{"formula": "Pd3Pt4Sb", "sg": "I4/mmm", "xc": "r2SCAN", "energy above hull [meV/atom]": 54, "cohesive energy [eV/atom]": 4.86, "states at Fermi level [per eV per atom]": 1.07, "unenhanced Sommerfeld coefficient [mJ/(mol K²)]": 20.16, "density [g/cm³]": 16.14, "formation energy with spin-orbit coupling [eV/atom]": -0.142}
{"formula": "La3Ni3Bi", "sg": "P63/m", "xc": "r2SCAN", "energy above hull [meV/atom]": 14, "cohesive energy [eV/atom]": 4.56, "states at Fermi level [per eV per atom]": 0.47, "unenhanced Sommerfeld coefficient [mJ/(mol K²)]": 7.77, "density [g/cm³]": 7.67, "formation energy with spin-orbit coupling [eV/atom]": -0.556}
{"formula": "Sc6MgSe8", "sg": "Fm-3m, #225", "xc": "r2SCAN", "energy above hull [meV/atom]": 26, "cohesive energy [eV/atom]": 4.91, "states at Fermi level [per eV per atom]": 0.34, "unenhanced Sommerfeld coefficient [mJ/(mol K²)]": 11.9, "density [g/cm³]": 4.77}
{"formula": "Ru3ZrC", "sg": "Pm-3m, #221", "xc": "a learned potential, harmonic, at constant volume, on a structure that the potential relaxed and DFT didn't", "harmonic heat capacity at 298 K by a learned potential [J/(mol K)]": 105.0}
{"formula": "Ni4TiZr2Sb4", "sg": "I-42m, #121", "xc": "r2SCAN", "vibrational entropy (50 K) [J/(mol K)]": 25, "vibrational entropy (100 K) [J/(mol K)]": 101, "vibrational entropy (200 K) [J/(mol K)]": 243, "vibrational entropy (298 K) [J/(mol K)]": 342, "vibrational entropy (600 K) [J/(mol K)]": 527, "vibrational entropy (1000 K) [J/(mol K)]": 666}
{"formula": "Ti3Mn3S8", "sg": "R-3m, #166", "xc": "r2SCAN", "energy above hull [meV/atom]": 39, "cohesive energy [eV/atom]": 4.74, "states at Fermi level [per eV per atom]": 0.29, "unenhanced Sommerfeld coefficient [mJ/(mol K²)]": 9.5, "density [g/cm³]": 3.47}
{"formula": "Ni15Mn2Y2", "sg": "R-3m, #166", "xc": "r2SCAN", "energy above hull [meV/atom]": 40, "cohesive energy [eV/atom]": 4.67, "states at Fermi level [per eV per atom]": 0.83, "unenhanced Sommerfeld coefficient [mJ/(mol K²)]": 37.2, "density [g/cm³]": 8.12}
{"formula": "CoCaSi3", "sg": "I4mm, #107", "xc": "r2SCAN", "energy above hull [meV/atom]": 66, "cohesive energy [eV/atom]": 4.58, "states at Fermi level [per eV per atom]": 0.39, "unenhanced Sommerfeld coefficient [mJ/(mol K²)]": 4.60, "density [g/cm³]": 3.88}